First-principles data

1. ordered CdTe0.25Se0.75 (R3m, rhombohedral), N-on-Te substitution, at the defect's most favorable μ limit: r2SCAN+rVV10 with HSE06 band edges formation energy (charge 0, Fermi level at VBM) 2.87 eV, formation energy (charge -1, Fermi level at VBM) 2.95 eV
2. PbGe2I6 (R-3m, rhombohedral): r2SCAN+rVV10 shifted to the HSE06 gap calculated excess of the optical onset over the energy gap 0.29 eV, E_onset (direct absorption, α = 10/μm) 3.13 eV, direct-transition absorption coefficient α(589 nm) 0.00 per μm, ideal solar cell efficiency for a 0.5 μm thick absorber with direct absorption only 7.5 %
3. ZrPtSi (Pnma, orthorhombic): DFT (r2SCAN) B0 196 GPa
4. Ca3Co3N5 (P-1, triclinic): DFT (r2SCAN) elastic tensor component C11 201 GPa, elastic tensor component C12 86.2 GPa, elastic tensor component C13 70.5 GPa, elastic tensor component C22 175 GPa, elastic tensor component C23 87.4 GPa, elastic tensor component C33 190 GPa
5. CoPtS4 (P2/m, monoclinic): r2SCAN+rVV10 N(EF) 0.24 per eV per atom
6. Ag7Au3Zn (P3m1): DFT (r2SCAN) ⟨q_Bader⟩(Ag) 0.04 e, ⟨q_Bader⟩(Au) -0.25 e, ⟨q_Bader⟩(Zn) 0.45 e
7. In2TeS5 (P1): r2SCAN+rVV10 and r2SCAN maximum longitudinal piezoelectric stress coefficient 1.11 C/m2, longitudinal g_max 311 mV m/N, maximum piezoelectric coupling k² for the thickness mode 10.9 %, largest thickness-shear coupling k² 17.7 %, highest transverse thin-film piezoelectric coefficient e31,f 0.84 C/m2, maximum energy harvesting figure of merit 3.8 GPa
8. inverse Heusler Fe2CoGa: OFR2 heat of formation -0.15 eV per atom
9. SnGe3Se3Te (R3m), (11-20) surface, 8.1 Å film: HISS+SOC CBM depth below vacuum 3.98 eV
10. C3H8CaNO7P (P2_1, monoclinic): r2SCAN+rVV10 principal EFG component Vzz at the Ca site 1.27 ×10²¹ V/m², quadrupole asymmetry parameter for calcium 0.74, unsigned quadrupole coupling constant (QCC) of Ca 1.25 MHz, highest-frequency Ca NQR line 0.252 MHz, principal EFG component Vzz at the P site 5.28 ×10²¹ V/m², quadrupole asymmetry parameter for phosphorus 0.15
11. C9H7IN2O (P-1, triclinic): r2SCAN+rVV10 principal EFG component Vzz at the O site -15.7 ×10²¹ V/m², quadrupole asymmetry parameter for oxygen 0.10, unsigned quadrupole coupling constant (QCC) of O 9.73 MHz, highest-frequency O NQR line 2.91 MHz, principal EFG component Vzz at the I site 109 ×10²¹ V/m², quadrupole asymmetry parameter for iodine 0.06
12. Li2BaP2O7 (C2/c, monoclinic): DFT (r2SCAN) ⟨q_Bader⟩(Li) 0.91 e, ⟨q_Bader⟩(Ba) 1.71 e, ⟨q_Bader⟩(P) 3.85 e, ⟨q_Bader⟩(O) -1.60 e
13. SnO2(101) [P4_2/mnm] deposited on GaPO4(10-10) [P3_121]: r2SCAN+rVV10 work of separation W_sep 1.16 J m-2, closest atomic contact across the interface 1.85 Å, interface dipole (ID) -0.663 eV
14. Ag2PdCl4 (Cmce): GW (G0W0 from r2SCAN) calculated Eg^dir 2.83 eV, quasi-particle pole strength at the valence band top 0.75, QP weight at the CBM 0.72, calculated band gap with SOC 2.68 eV, calculated lowest direct bandgap including spin-orbit interaction 2.81 eV
15. Al15TiW8O48 (P312, trigonal): hybrid DFT (HSE06) (remark: the magnetic order is undecided) magnetization M 0.01 μB per atom
16. ordered Na0.5K0.5H (R3m, rhombohedral): RPA@r2SCAN heat of formation -0.22 eV per atom